layered antiperovskite Li7O2Br3 by r2SCAN meta-GGA => cell volume (24 atoms) 334.1 Å³
WCoCu (P3_112) by DFT (PBEsol) => cell volume 111.3 Å³, number of formula units Z 3, volume per atom 12.37 Å³
ZrNiBi (Cmcm) by r2SCAN+rVV10 => cell volume 263.6 Å³, number of atoms in the cell 12, volume per atom 21.96 Å³
Ba2Sr3P3H (Cm) by r2SCAN+rVV10 => cell volume 1037 Å³, number of atoms in the cell 36
WTiMoS6 (P3m1) by r2SCAN+D3(BJ) => cell volume (9 atoms) 163.5 Å³
SrSc4S6 (Cmcm) by r2SCAN meta-GGA => cell volume 890.1 Å³, number of formula units Z 4, volume per atom 20.23 Å³
Pb2ZrO6 (P2_1/c) by r2SCAN meta-GGA => cell volume 245.7 Å³, number of atoms in the cell 18
Cs2SrCl4 (I4/mmm) by r2SCAN meta-GGA => cell volume (14 atoms) 553.6 Å³
Cd6MgMnS4Se4 (P2/m) by vdW-DF2 => cell volume 376.3 Å³, number of atoms in the cell 16
In4GaBSb6 (Cm) by r2SCAN meta-GGA => cell volume (Z = 2) 744.0 Å³, volume per atom 31.00 Å³
SmBi3O6 (Pa-3) by r2SCAN meta-GGA => cell volume 1406 Å³, number of formula units Z 8
AuSb(PO4)2 (C2/m) by r2SCAN meta-GGA => cell volume (24 atoms) 360.0 Å³